Computed values

## Ca-Pt-Sn compound Ca₂Pt₃Sn (space group R3̄m)
r2SCAN results
compression modulus: 121 GPa

## Rh-Ir compound RhIr₅ (space group P4/mmm)
r2SCAN results
imaginary part of the dielectric constant due to interband transitions at 3 eV: 17
imaginary part of the dielectric constant due to interband transitions at 5 eV: 5.5

## MgNi3Ge2 (space group P63/mmc)
r2SCAN results
shortest Ni–Ge distance: 2.34 angstrom
shortest Mg–Ni distance: 2.74 angstrom

## Nb-Ru-Ir-Co compound NbRuIrCo (space group Pmmm)
PBEsol results
volume per atom: 13.6 Å³ per atom